First-principles data

Mg4SeTe3 (P3m1); PET-OMAD-S (machine-learned potential); unit-cell volume: 251.4 Å³; number of formula units Z: 1
rhombohedral Se1 Te1 Zn2 (R3m, rhombohedral); DFT-LDA; unit cell volume (hexagonal axes): 589.1 Å³; number of formula units Z: 6
C12H16B2Mg (P21/c); r2SCAN+rVV10; volume of the conventional unit cell (62 atoms): 587.1 Å³; volume per atom: 9.470 Å³
tetragonal Sr₂AlTaO₆ (strontium aluminum tantalate) (P4/mmm, tetragonal); MACE-MPA-0 (machine-learned potential); volume of the conventional unit cell (Z = 1): 124.5 Å³; volume per atom: 12.45 Å³
orthorhombic Nb4 Pt1 (Fmmm, orthorhombic); r²SCAN; conventional cell volume (20 atoms): 347.6 Å³; volume per atom: 17.38 Å³
orthorhombic Ga3 Pd1 (Cmcm, orthorhombic); r²SCAN; unit cell volume: 275.5 Å³; number of atoms in the cell: 16
orthorhombic Al2 Ge1 Mn3 (Pmmm, orthorhombic); r²SCAN; cell volume V: 84.18 Å³; number of atoms in the cell: 6
rhombohedral NaGaO₂ (sodium gallate) (R3̄m, rhombohedral); r²SCAN; cell volume (hexagonal axes, Z = 3): 147.4 Å³
fluorite-type lanthanum dihydride (Fm3̄m, cubic); r²SCAN; unit cell volume: 181.9 Å³; number of formula units Z: 4
tetragonal NbN (niobium nitride) (I4₁md, tetragonal); DFT-LDA; unit cell volume: 83.92 Å³; number of formula units Z: 4
orthorhombic Fe2 Ni1 Pt1 (Cmmm, orthorhombic); EAM (force field); unit cell volume: 94.44 Å³; number of atoms in the cell: 8
Cd2ZnSSe2 (P3m1); HSE; unit-cell volume: 154.9 Å³; number of formula units Z: 1
monoclinic Al1 Fe1 Nd2 O6 (P2₁/c, monoclinic); HSE; volume of the unit cell (Z = 2): 225.4 Å³; volume per atom: 11.27 Å³
Hf2SnTiO8 (Cmm2); revPBE0; unit cell volume: 287.9 Å³; number of formula units Z: 2
ZrGeO4 (I41/a); HSE; unit cell volume (24 atoms): 249.4 Å³
monoclinic C2 Co1 Y1 (Cc, monoclinic); r²SCAN; unit cell volume: 191.5 Å³; number of atoms in the cell: 16
trigonal ordered Mg₀.₅Zn₀.₅Se (P3m1, trigonal); LDA+SOC; unit cell volume: 94.10 Å³; number of atoms in the cell: 4
RuIr2AgCu4 (R-3m); r²SCAN; volume of the conventional unit cell (hexagonal axes, Z = 3): 315.2 Å³
AuGa (Pnma); PET-MAD-S 1.6 (machine-learned potential); unit-cell volume (8 atoms): 142.4 Å³
LaAl3 (Cmcm); r²SCAN; conventional cell volume: 362.2 Å³; number of atoms in the cell: 16
cubic Hf1 Rh1 (Pm3̄m, cubic); GGA-PBE; unit cell volume (2 atoms): 35.10 Å³
tetragonal Li1 Pd1 V2 (P4/mmm, tetragonal); r²SCAN; unit cell volume (4 atoms): 52.59 Å³
rhombohedral Ge1 N1 Na1 O1 (R3m, rhombohedral); GGA-PBEsol; unit cell volume (hexagonal axes, Z = 3): 210.3 Å³
PdNi2InSb (P3m1); GGA-PBEsol; cell volume V: 80.45 Å³; number of formula units Z: 1; volume per atom: 16.09 Å³
tetragonal Ag1 C2 Sc1 (P4/nmm, tetragonal); GGA-PBE; cell volume (Z = 2): 103.9 Å³
HfSn3O8 (P-42m); r²SCAN; volume of the conventional unit cell: 135.9 Å³; number of formula units Z: 1
Fe3CoPt2 (P2/m); EAM (force field); unit-cell volume (Z = 1): 73.43 Å³
tetragonal ordered GaAs₀.₈₇₅Sb₀.₁₂₅ (P4̄m2, tetragonal); PET-OMat-S+D3(BJ) (machine-learned potential); unit cell volume (16 atoms): 378.4 Å³
K2AgBSe4 (P-1); GGA-PBE; unit cell volume (Z = 2): 561.9 Å³
trigonal Cu9 In2 Sn1 (P3̄m1, trigonal); WC; unit-cell volume: 165.2 Å³; number of atoms in the cell: 12; volume per atom: 13.77 Å³
tetragonal O32 Sc1 V8 Y7 (I4̄, tetragonal); r2SCANh; volume of the unit cell: 1108 Å³; number of formula units Z: 2
tetragonal Al1 Re5 V3 W1 (P4mm, tetragonal); r²SCAN; unit-cell volume: 142.0 Å³; number of atoms in the cell: 10